DFT results

With r²SCAN+rVV10, we obtain for C12H13N3O (space group P-1) an elastic constant (C24) of 0.4 GPa, an elastic constant (C25) of -2.1 GPa, an elastic constant (C26) of -0.9 GPa, an elastic constant (C34) of 3.7 GPa, an elastic constant (C35) of 6.4 GPa and an elastic constant (C36) of 0.4 GPa.
With r²SCAN+rVV10, we obtain for Ag₅GeTe₆ (space group #12) a states at Fermi level with spin-orbit coupling of 0.51 per eV per atom.
With HSE06 with spin–orbit coupling, we obtain for an InₓGa₁₋ₓAs (x = 0.625)/In₀.₆₈₇₅Ga₀.₃₁₂₅As₀.₇₅Sb₀.₂₅ heterostructure, (001) orientation, at the in-plane lattice constant of GaSb an electron barrier from the first layer into the second of 0.054 eV, a hole barrier from the first layer into the second of -0.123 eV, a calculated first layer's gap of 0.168 eV and a calculated second layer's gap of 0.098 eV.
Calculations on strontium pyrophosphate (Sr₂P₂O₇) (space group #12) with GGA-PBEsol yield a hole mass (harmonic mean over directions) of 2.675 m_e, a shear modulus (Hill average) of 25.52 GPa, a Young's modulus (Hill average) of 69.35 GPa, a Poisson's ratio (Hill average) of 0.358 and a longitudinal speed of sound in a polycrystal of 5.675 km/s.
Calculations on SrNi₄GeP₂ (space group #123) with r²SCAN yield an interband ε2 (3 eV) of 5.9 and an interband ε2 (5 eV) of 7.2.
With r²SCAN+rVV10, we obtain for Pb2Bi2O4Te (space group I4/mmm) a density of 9.50 g/cm³, an energy above competing phases of 9 meV/atom and a cohesive energy of 3.93 eV/atom.
With r²SCAN, we obtain for Cd₂OTe (space group #122) (calculated at 300 K) a frequency below which heat is carried (50%) of 26 cm-1 and a frequency below which heat is carried (90%) of 82 cm-1.
Calculations on K₂NaAlP₂ (space group #72) with r²SCAN+rVV10 yield a volume of 24.8 Å³/atom.
With r²SCAN+rVV10 shifted to the HSE06 gap, we obtain for Na2MnSe2 (space group Ibam) a refractive index at long wavelengths of 2.18, an electronic permittivity of 4.75, a refractive index at 589 nm of 2.32, a birefringence at long wavelengths of 0.126, a birefringence at 589 nm of 0.156 and a Abbe number of 11.
With LDA, we obtain for Mo₂AlRh (space group #123) a volume of 14.3 Å³/atom.
With r²SCAN, we obtain for YAg2IO6 (space group R-3) a mean Bader basin volume (Ag) of 17.6 Å³, a mean Bader basin volume (Y) of 12.2 Å³, a mean Bader basin volume (I) of 8.2 Å³ and a mean Bader basin volume (O) of 12.4 Å³.
With B3LYP, we obtain for La₇YAg₈O₁₆ (space group #166) a calculated band gap of 4.47 eV.
With r²SCAN+rVV10, we obtain for RbTlGeOSe₂ (space group #12) a calculated band gap of 2.23 eV.
Calculations on a NbAu₂ contact on Si (111) with r²SCAN yield an interface energy of 0.75 J/m².
Calculations on Na₂SeS (space group #186) ((101̄0) biaxial strain, ε = -1.6%) with PET-OMat-S (machine-learned potential) yield a volume of 23.8 Å³/atom.
Calculations on LaMg₂Ag₃ (space group #123) with r²SCAN yield a quadrupole coupling size (Mg) of 1.63 MHz and a highest NQR line (Mg) of 0.488 MHz.